Computed values

Calculations on KRuTeO6 (space group P312) with DFT-r2SCAN yield a net magnetization of 0.0 Bohr magnetons per atom. With DFT-r2SCAN, we obtain for Ba3MgRh2O9 (space group P63/mmc) a net magnetization of 0.0 Bohr magnetons per atom.